Calculated properties

Mg3NiO4 [Pm-3m]; HSE06 hybrid DFT; unit-cell volume (Z = 1): 73.52 Å³; volume per atom: 9.190 Å³
Ba2HoTaO6 [I4/m]; r2SCAN meta-GGA; cell volume (Z = 2): 300.2 Å³
Sc2Ru4GaIn [P4/mmm]; r2SCAN meta-GGA; volume of the conventional unit cell: 125.4 Å³; number of formula units Z: 1
HfZr5GaSb2 [Amm2]; HISS; unit cell volume (Z = 2): 388.5 Å³; volume per atom: 21.59 Å³
scandium [Fm-3m, #225]; MACE-MPA-0 (machine-learned potential); unit cell volume (4 atoms): 98.87 Å³
Al2GeN4Zn [I-42m, #121]; r2SCAN meta-GGA; unit cell volume: 173.6 Å³; number of atoms in the cell: 16
HfTiO4 [P2/c]; r2SCAN meta-GGA; volume of the unit cell (12 atoms): 132.7 Å³; volume per atom: 11.06 Å³
CoTa [Pmma, #51]; SCAN+rVV10; volume of the unit cell (4 atoms): 54.23 Å³
Al4GeO8 [C2/m]; DFT-LDA; unit-cell volume (26 atoms): 250.7 Å³
HTeY [P-6m2, #187]; r2SCAN+rVV10; conventional cell volume (Z = 1): 58.11 Å³
Ni7Pt25 [R-3m, #166]; r2SCAN meta-GGA; unit cell volume (hexagonal axes, 96 atoms): 1396 Å³
Ge3Pd5Sr [Cmcm, #63]; r2SCAN meta-GGA; unit cell volume (Z = 4): 660.6 Å³